{"compound": "Co5Ni2(001) slab", "space_group": "C2/m, monoclinic", "system": "5.4 Å thin film", "method": "DFT (PBEsol)", "computed bandgap energy [eV]": 0.00}
{"compound": "Zn0.75Fe0.25Cr2O4", "space_group": "Fd-3m, cubic", "system": "substitutionally disordered alloy", "method": "HSE06 hybrid DFT", "computed bandgap energy [eV]": 3.10}
{"compound": "KInW2O8", "space_group": "P-3m1, trigonal", "method": "DD-r2SCANH with spin-orbit coupling", "computed bandgap energy [eV]": 8.33}
{"compound": "ScAuS2", "space_group": "R-3m, rhombohedral", "method": "r2SCANh", "computed bandgap energy [eV]": 2.15}
{"compound": "ScPuO4", "space_group": "R-3m, rhombohedral", "method": "HSE06 hybrid DFT", "computed bandgap energy [eV]": 2.60}
{"compound": "Ag2S", "space_group": "P2_12_12_1, orthorhombic", "method": "HSE06 hybrid DFT", "computed bandgap energy [eV]": 0.00, "measured": "Ag2S (P21/c): band gap = 1.1 eV (approximate)"}
{"compound": "NaLi3Cl2I2", "space_group": "C2", "method": "HSE06 hybrid DFT", "computed bandgap energy [eV]": 5.20}
{"compound": "C12H10MnN2O6", "space_group": "C2/c, monoclinic", "method": "r2SCAN+rVV10", "computed bandgap energy [eV]": 1.45}
{"compound": "GeSi2N4", "space_group": "P2_1/m, monoclinic", "method": "HSE06 hybrid DFT", "computed bandgap energy [eV]": 5.25}
{"compound": "Pb4SiGe3", "space_group": "Pmm2, orthorhombic", "method": "HSE06 hybrid DFT", "computed bandgap energy [eV]": 0.00}
{"compound": "InAl2PAs2", "space_group": "I-4m2", "system": "at 1 GPa", "method": "DSH", "computed bandgap energy [eV]": 2.10}
{"compound": "LuTaO4", "space_group": "P2/c", "method": "r2SCAN+D3(BJ)", "computed bandgap energy [eV]": 4.61}